DFT-PBEsol gives a manganese-on-chromium substitution in cubic Cr3Ga (Pm-3n) (1 in every 24 substituted) (remark: doubtful) a N(E) within ~0.4 eV of EF of 0.675 states/eV per atom.

DFT-PBEsol gives KBiS2 (R-3m) (on the lattice of TlBiS2) (remark: doubtful) an orientationally averaged effective hole mass (harmonic average) of 1.665 m0.

hybrid DFT (HSE06) gives monoclinic ordered GeSe0.25S0.75 (Pm) a computed energy gap of 1.55 eV.

PET-OMAD-S (machine-learned potential) gives CsCl-type CaCd a cell volume per atom of 26.7 Å3/atom.

DFT-PBEsol gives monoclinic Y2ScIrCl3 (P21/m) a mass per unit volume of 5.05 g/cm3 and a N(EF) of 0.49 per eV per atom.

PBEsol predicts that CdTe: CdTe with 2 Cl added and 3 Te removed, in charge state +2, structure d85f4b has an E_rel (start = 0) of -0.44 eV.

DFT-PBE gives cubic Ba2XeO6 (Fm-3m) a mass per unit volume of 5.60 g/cm3, an energy relative to the most stable decomposition products of 227 meV/atom and a cohesive energy of the solid of 3.53 eV atom⁻¹.

DFT (r2SCAN) predicts that rhombohedral Mn2Ni6H5 (R-3m) has a formation energy per atom of -0.10 eV atom⁻¹.

PBEsol+DMFT at 600 K, paramagnetic gives monoclinic CoAs2O7 (C2) (double counting: following, kelvin: 600) a paramagnetic DFT+DMFT gap of 0.4 eV, a max. long-lived local moment mz (DMFT, PM phase) of 1.0 μB and a largest single-axis instantaneous local moment from dynamical mean-field theory of 1.54 μB.

DFT-PBE predicts that rhombohedral Tl2Sn2Se3 (R-3m) has a mass per unit volume of 6.83 g/cm3, an energy relative to the most stable decomposition products of 1 meV/atom, a cohesive energy of the solid of 3.01 eV atom⁻¹ and a N(EF) of 0.01 per eV per atom.

DFT (LDA) predicts that monoclinic Na2LiRh3O6 (C2/m) has a ΔH_mix relative to NaRhO2 (R-3m) and LiRhO2 (R-3m) of 14.41 meV/atom.

isotropic Eliashberg theory in r2SCAN gives YMgPb (I4/mmm) a r2SCAN-based critical temperature within the isotropic Migdal–Eliashberg formalism of 0.0 K.

DFT (r2SCAN) gives SrPd2Ga2 (I4/mmm) a hyperbolic bandwidth of 0.00 eV, a C* value in CIELAB colour space of 17, a lightness index L* of 85, an a* of -2, a color coordinate b* of 17 and a lowest principal plasma energy of 5.70 eV.

DFT (r2SCAN) gives ScRu4Si3 (P4/mmm) a mass per unit volume of 8.44 g/cm3, a cohesive energy of the solid of 6.17 eV atom⁻¹ and a N(EF) of 0.17 per eV per atom.

DFT-PBE predicts that cubic HfNiGe (F-43m) ((001)-plane biaxial strain: -2.4%) has an orientationally averaged effective hole mass (harmonic average) of 0.497 m0, a strain energy Es of 16.76 meV/atom and a half-trace of the in-plane stress tensor (compression negative) of -7.215 GPa.

DFT (r2SCAN) gives SrCuGe (P-6m2) a mass per unit volume of 5.31 g/cm3, an energy relative to the most stable decomposition products of 18 meV/atom, a cohesive energy of the solid of 3.65 eV atom⁻¹ and a N(EF) of 0.58 per eV per atom.